DFT results

- Bi2In4Se9 (space group P-1): HSE06+D3(BJ) calculated band gap 1.06 eV
- LaInSe2 (space group Amm2), holes: r2SCAN + spin-orbit coupling (remark: The undoped crystal's own electrons and holes change the coefficient by 10 μV/K or more up to 10¹⁸ per cm³ at 300 K, up to 10¹⁹ at 600 K and up to 10²⁰ at 900 K, and the second set's often at heavier doping and lower temperature too. Those values hang on the gap, and on giving electrons and holes the same relaxation time. r2SCAN usually makes a gap too narrow. HSE06 gives these bands a gap of 0.32 eV) highest power factor over relaxation time (300 K) 5.1 ×10¹⁰ W/(m K² s), highest power factor over relaxation time (600 K) 19 ×10¹⁰ W/(m K² s), highest power factor over relaxation time (900 K) 39 ×10¹⁰ W/(m K² s)
- F6HgInLi (space group P42nm): DFT-r2SCAN electron mass (in the ab plane) 0.56 m_e, electron mass (along c) 0.54 m_e
- La4MnO13Si3 (space group P63): r2SCAN+U shifted to the HSE06 gap refractive index at 589 nm (across c) 1.88, refractive index at 589 nm (along c) 1.87
- B3Ir (space group P-6m2): DFT-r2SCAN states at the Fermi level 0.36 per eV per atom
- interface between Pd(001) and ZrSi(111) (FeB type): r2SCAN+rVV10 (remark: this method failed its lab check) work of separation 4.56 J/m², work of adhesion (at most twice the metal's surface energy) 4.20 J/m², contact angle 0 degrees
- Tl2MnTe2 (space group R-3m): HSE06+D3 (remark: the magnetic order is undecided) largest atomic moment 4.53 μB, magnetisation 0.00 T, lead of parallel spins over the best other order -9 meV per magnetic atom
- AgPd2Zn9 (space group P4/mmm): DFT-r2SCAN reflectance (450 nm) 65 %, reflectance (550 nm) 69 %, reflectance (633 nm) 72 %, reflectance (650 nm) 72 %
- ordered InTe0.5Se0.5 (space group P-6m2): r2SCAN+rVV10 highest phonon frequency 215 cm-1, mean phonon frequency 118 cm-1, Debye temperature of the mean phonon frequency 226 K, widest phonon gap 16 cm-1, zero point energy 21.9 meV/atom, isochoric specific heat at 298 K 0.221 J/(g K)
- BaI6Sr2 (space group C2/c): r2SCAN+rVV10 formation energy -1.97 eV/atom
- C20H17ClN2O4 (space group P1): r2SCAN+rVV10 hole mass (at 4° from a) 4.7 m_e, hole mass (at 17° from the normal to the ab plane) 28 m_e
- AuO8RbSe2 (space group P-1): DFT-r2SCAN density 4.863 g/cm³, mean distance to the nearest neighbour 1.788 Å, lattice constant a 4.342 Å, lattice constant b 5.238 Å, lattice constant c 9.201 Å, mean distance from Se to its 4 nearest neighbours 1.661 Å
- Ga9La3Mg2 (space group C2/m): optPBE-vdW density of states within about 0.4 eV of the Fermi level 0.387 states/eV per atom
- C11H12ClO4P (space group P-1): r2SCAN+rVV10 elastic constant (C11) 29.0 GPa, elastic constant (C12) 8.3 GPa, elastic constant (C13) 10.1 GPa, elastic constant (C22) 22.4 GPa, elastic constant (C23) 9.1 GPa, elastic constant (C33) 18.9 GPa
- TlBa2PuF8 (space group I-4m2): DFT-HSE06 calculated least direct gap 3.66 eV
- Mn2PtW (space group P4/mmm): PBEsol+SOC density of states within about 0.2 eV of the Fermi level 0.801 states/eV per atom, largest spin moment on one atom 1.147 μB, largest orbital moment on one atom, in size 0.018 μB